Calculated properties

Q: What does DFT-PBEsol give for ordered ZrSi₁.₅Ge₀.₅C₂ in R3m, rhombohedral (under an applied pressure of 6 GPa)?
A: The lowest optical phonon frequency at Γ (imaginary shown as negative) is 21.67 cm⁻¹.

Task: estimate the DFT-PBEsol result for Ag₂ZnGeSe₂Te₂ in C2, monoclinic.
Answer: lowest optical phonon frequency at Γ (imaginary shown as negative) 34.45 cm⁻¹

Q: What does PET-OMat-S (machine-learned potential) give for Pr2Fe3CuB4 in C222?
A: The lowest optical phonon frequency at Γ (imaginary shown as negative) is 104.9 cm⁻¹.

Q: What does DFT (r2SCAN) give for Na2MoOBr5 in I4mm (remark: not the ground state; doubtful: it relaxed to a cell whose proportions differ from the given one's by over 8%)?
A: The lowest optical phonon frequency at Γ (imaginary shown as negative) is -44.64 cm⁻¹.

Q: What does PBEsol+D3(BJ) give for SrAl₂S₄ (strontium thioaluminate) in I422, tetragonal ((110) in-plane biaxial strain of +0.8%)?
A: The lowest optical phonon frequency at Γ (imaginary shown as negative) is 55.02 cm⁻¹.

Task: estimate the DFT (r2SCAN) result for Pb₂MgSSe₂ in Imm2, orthorhombic (-0.75% uniaxial deformation along [100]).
Answer: lowest optical phonon frequency at Γ (imaginary shown as negative) -36.19 cm⁻¹, average high-frequency dielectric constant 11.18 and mean long-wavelength refractive index 3.344

Q: What does PET-MAD-S 1.6 (machine-learned potential) give for Hf₂ZrRh in P4/mmm, tetragonal (+1.6% [110] uniaxial strain, lateral dimensions fixed)?
A: The lowest optical phonon frequency at Γ (imaginary shown as negative) is 79.88 cm⁻¹.

Task: estimate the DFT (r2SCAN) result for CsC2O2 in C2/m (-2.4% uniaxial strain along [010]).
Answer: lowest optical phonon frequency at Γ (imaginary shown as negative) 57.22 cm⁻¹, average high-frequency dielectric constant 2.650 and mean long-wavelength refractive index 1.628